DFT results

Ba₃Al(BO₃)₃ (space group R3̄, rhombohedral), Ba vacancy; r²SCAN with HSE06 band edges; transition level above valence band (-1/-2) 1.90 eV; transition level below conduction band (-1/-2) 4.44 eV
Sr₂TiO(PO₄)₂ (space group Cc, monoclinic), substitutional Li impurity at the Sr site, at (0, 0.38, 0.5), Wyckoff 4a; DD-RSH-CAM (remark: further charges may be stable); transition level above valence band (0/-1) 2.06 eV; transition level below conduction band (0/-1) 4.50 eV
chalcopyrite lithium aluminum telluride, Al vacancy; HSE06; transition level above valence band (-2/-3) 1.99 eV; transition level below conduction band (-2/-3) 1.09 eV
In₃AlP₄ (space group P4̄3m, cubic), P vacancy; DD-RSH-CAM (remark: further charges may be stable); transition level above valence band (+3/+1) 0.32 eV; transition level below conduction band (+3/+1) 1.76 eV; transition level above valence band (+1/-1) 1.37 eV; transition level below conduction band (+1/-1) 0.70 eV
C₂₂H₂₄N₄O₄Zn (space group P1̄, triclinic), substitutional S impurity at the O site, Wyck. 2i, x/a = 0.16, y/b = 0.16, z/c = 0.03; r²SCAN+rVV10 with HSE06 band edges; transition level above valence band (+1/0) 0.21 eV; transition level below conduction band (+1/0) 2.65 eV
parawollastonite (calcium metasilicate), Si self-interstitial; r²SCAN with HSE06 band edges; transition level above valence band (-1/-2) 5.71 eV; transition level below conduction band (-1/-2) 0.99 eV
Mg₃ZnO₄ (space group Pm3̄m, cubic), substitutional Cl impurity at the O site, Wyckoff position 3d (0.5, 0, 0); r²SCAN with HSE06 band edges; transition level above valence band (+1/0) 4.17 eV; transition level below conduction band (+1/0) 0.03 eV
beta-gallium oxide (space group C2/m, monoclinic), substitutional N impurity at the O site next to a substitutional Be impurity at the Ga site; r2SCAN (remark: Be_Ga–N_O(+1) is lower with its parts further apart); transition level above valence band (+1/-1) 1.08 eV
ZnTi(BO₃)₂ (space group P2₁/c, monoclinic), O vacancy, Wyck. 4e, frac. coords [0.06, 0.67, 0.9]; HSE06 (remark: further charges may be stable); transition level above valence band (+2/+1) 3.23 eV; transition level below conduction band (+2/+1) 1.16 eV; transition level above valence band (+1/0) 3.78 eV; transition level below conduction band (+1/0) 0.61 eV
S₂I₂O₁₁ (iodyl disulfate) (space group P2₁/c, monoclinic), O self-interstitial; r²SCAN+rVV10 with HSE06 band edges; transition level above valence band (+2/+1) 1.55 eV; transition level below conduction band (+2/+1) 2.78 eV; transition level above valence band (-1/-2) 2.15 eV; transition level below conduction band (-1/-2) 2.18 eV
wurtzite zinc sulfide, substitutional F impurity at the S site; DD-RSH-CAM; transition level above valence band (+1/-1) 3.11 eV; transition level below conduction band (+1/-1) 1.05 eV
InAlP₂ (space group I4̄2d, tetragonal), substitutional C impurity at the P site; HSE06; transition level above valence band (0/-1) 0.05 eV; transition level below conduction band (0/-1) 2.30 eV
a-Ta₀.₂₈₅₇O₀.₇₁₄₃, C interstitial, site-to-site average; HSE06 (remark: this method failed its lab check; a learned potential made the glass; often metastable); transition level above valence band (+1/0) 3.69 eV; transition level below conduction band (+1/0) 1.20 eV; transition level above valence band (0/-1) 3.87 eV; transition level below conduction band (0/-1) 1.01 eV; transition level above valence band (+1/-1) 3.78 eV; transition level below conduction band (+1/-1) 1.11 eV
OsSbSe (space group P2₁/c, monoclinic), Se vacancy; HSE06 (remark: further charges may be stable); transition level above valence band (+1/0) 0.61 eV; transition level below conduction band (+1/0) 1.18 eV; transition level above valence band (0/-1) 0.69 eV; transition level below conduction band (0/-1) 1.10 eV; transition level above valence band (-1/-2) 0.89 eV; transition level below conduction band (-1/-2) 0.90 eV
double perovskite calcium orthotellurate, H interstitial; DD-RSH-CAM; transition level above valence band (+1/-1) 5.39 eV; transition level below conduction band (+1/-1) 1.89 eV
Zn₂GaO₂N (space group Cmc2₁, orthorhombic), substitutional Mg impurity at the Ga site; HSE06; transition level above valence band (0/-1) 0.93 eV; transition level below conduction band (0/-1) 1.71 eV
HfO₂ (hafnium oxide) (space group Pca2₁, orthorhombic), substitutional Ta impurity at the Hf site next to a substitutional La impurity at the Hf site; PBE0 (remark: some electrons of La_Hf–Ta_Hf(-4) may be the host's own; La_Hf–Ta_Hf(-4) may not be converged); transition level above valence band (-3/-4) 5.88 eV
Rb₂SbB₃O₈ (space group P2₁/c, monoclinic), substitutional Ba impurity at the Rb site, Wyck. 4e, frac. coords [0.21, 0.1, 0.42]; HSE06; transition level above valence band (+1/-1) 4.09 eV; transition level below conduction band (+1/-1) 1.58 eV
wurtzite AlN (space group P63mc), Ca on Al's site next to a vacancy of Al; HSE06 (remark: the host may rearrange around Ca_Al–v_Al(0); the host may rearrange around Ca_Al–v_Al(-1); Ca_Al–v_Al can rearrange into a lower defect); transition level above valence band (0/-1) 2.09 eV; transition level below conduction band (0/-1) 3.51 eV
NaBH₄ (sodium borohydride) (space group P4₂/nmc, tetragonal), substitutional Ca impurity at the Na site; HSE06; transition level above valence band (+1/0) 6.59 eV; transition level below conduction band (+1/0) 1.03 eV; transition level above valence band (0/-1) 7.32 eV; transition level below conduction band (0/-1) 0.30 eV
Cu₂HgGeSeS₃ (space group Cm, monoclinic), substitutional Sm impurity at the Hg site; HSE06 (remark: 4f levels left out); transition level above valence band (+1/0) 0.94 eV; transition level below conduction band (+1/0) 0.00 eV
cubic cesium potassium antimonide, substitutional Fe impurity at the K site; r²SCAN+rVV10 with HSE06 band edges; transition level above valence band (+1/-1) 0.95 eV; transition level below conduction band (+1/-1) 0.82 eV
Zn₃InGaO₆ (space group R3m, rhombohedral), Ga vacancy; HSE06; transition level above valence band (+1/-2) 0.94 eV; transition level below conduction band (+1/-2) 1.85 eV; transition level above valence band (-2/-3) 1.61 eV; transition level below conduction band (-2/-3) 1.18 eV
Li₂Pt(IO₃)₆ (space group P3, trigonal), Li self-interstitial; r²SCAN with HSE06 band edges (remark: further charges may be stable); transition level above valence band (+1/0) 2.35 eV; transition level below conduction band (+1/0) 1.18 eV
Be₂PN₃ (space group Cmc2₁, orthorhombic), Be self-interstitial; DD-RSH-CAM; transition level above valence band (+2/0) 4.79 eV; transition level below conduction band (+2/0) 2.53 eV; transition level above valence band (0/-1) 6.33 eV; transition level below conduction band (0/-1) 0.98 eV
Sr₂MgSb₂ (space group Cmc2₁, orthorhombic), substitutional Li impurity at the Mg site; r²SCAN+rVV10 with HSE06 band edges; transition level above valence band (0/-1) 0.05 eV; transition level below conduction band (0/-1) 1.32 eV
Cd₂Ge₂As₃P (space group C2, monoclinic), substitutional Sb impurity at the Ge site; r²SCAN+rVV10 with HSE06 band edges; transition level above valence band (+1/0) 0.81 eV; transition level below conduction band (+1/0) 0.00 eV
V₂Te₂O₉ (space group P2₁/c, monoclinic), substitutional Si impurity at the vanadium site, Wyck. 4e, frac. coords [0.29, 0.54, 0.26]; r²SCAN with HSE06 band edges; transition level above valence band (0/-1) 1.22 eV; transition level below conduction band (0/-1) 2.01 eV
a-La₀.₄O₀.₆, substitutional B impurity at the La site, site-to-site average; r2SCAN (remark: the same calculation in HSE06 failed its lab check; a learned potential made the glass); transition level above valence band (+1/0) 0.15 eV; transition level above valence band (0/-1) 3.23 eV
GaAl₃O₆ (space group P1̄, triclinic), O vacancy, Wyck. 2i, x/a = 0.12, y/b = 0.83, z/c = 0.67; HSE06 (remark: further charges may be stable); transition level above valence band (+2/0) 2.84 eV; transition level below conduction band (+2/0) 2.96 eV
a-La₀.₁₈₁₈Si₀.₁₈₁₈O₀.₆₃₆₄, substitutional Zn impurity at the La site, site-to-site average; HSE06 (remark: this method failed its lab check; a learned potential made the glass; the carrier often lies away from the defect); transition level above valence band (0/-1) 1.18 eV; transition level below conduction band (0/-1) 4.66 eV
Ge₈Se₇S (space group P1̄, triclinic), H interstitial; DD-RSH-CAM; transition level above valence band (+1/-1) 0.84 eV; transition level below conduction band (+1/-1) 0.57 eV